DFT results

| formula | symmetry | system | method | direction-averaged surface stress (tensile positive) [N/m] |
|---|---|---|---|---|
| Tl2CO3 | C2/m | (001) surface, ending in O over Tl | r2SCAN+rVV10 | 0.1 |
| PuOF | P4/nmm | (001) surface, ending in F over Pu | r2SCAN meta-GGA | 1.4 |